First-principles data

Ba2MgSb2 [No. 164] | HSE06 hybrid DFT | volume of the conventional unit cell 195.5 Å³ | number of atoms in the cell 5 | volume per atom 39.10 Å³
γ-TiAl [No. 123] | DFT-LDA | unit cell volume (Z = 1) 30.42 Å³ | volume per atom 15.21 Å³
TaNi6Ga [P4/mmm] | r2SCAN meta-GGA | unit cell volume (Z = 1) 92.08 Å³
Ti5GaSb2 [I4/mcm] | r2SCAN meta-GGA | volume of the conventional unit cell 563.5 Å³ | number of formula units Z 4 | volume per atom 17.61 Å³
Cd3ZnS3Se [No. 6] | r2SCAN meta-GGA | volume of the unit cell 197.8 Å³ | number of atoms in the cell 8
MnNi5P [No. 123] | HSE06 hybrid DFT (remark: doubtful) | volume of the conventional unit cell (Z = 1) 81.59 Å³
Pb4S3Se [Fmmm] | SevenNet-l3i5 (machine-learned potential) | cell volume V (32 atoms) 890.9 Å³ | volume per atom 27.84 Å³
Li2MnF4 [Cmmm] | MACE-MPA-0 (machine-learned potential) | conventional cell volume 170.8 Å³ | number of formula units Z 2